{"compound": "Rb3Ca2CdF9", "space_group": "P-3m1", "method": "HSE06 hybrid DFT", "theoretical direct band gap [eV]": 7.61, "theoretical Eg (with SOC) [eV]": 7.50}
{"compound": "brannerite-type MgV₂O₆", "system": "at 600 K", "method": "r²SCAN+rVV10", "50% quantile of the κL-weighted phonon frequency distribution for a 100 nm grain size [1/cm]": 129, "90% quantile of the κL-weighted phonon frequency distribution for a 100 nm grain size [1/cm]": 741}